1. tetragonal TiV5Sb2 [P-4m2, #115], neutral Sb_Ti, 32-atom cell, from the pure elements: PBEsol formation energy 2.5 eV
2. Sr3SnAs4 [Pnma], Sr vacancy, site 8d at 0.05 0.55 0.31, in the growth that favours it most: r²SCAN+rVV10 with HSE06 band edges (remark: further charges may be stable) midgap formation energy 0.95 eV